Computed values

Within r²SCAN+U, GaCrNbO6 [P42nm] is found to have a cell volume of 186.8 Å³ and a number of formula units Z of 2.
Within r²SCAN+D3(BJ), Sc₂LaF₃At₆ [Cm, no. 8] is found to have a unit cell volume of 695.0 Å³ and a number of atoms in the cell of 24.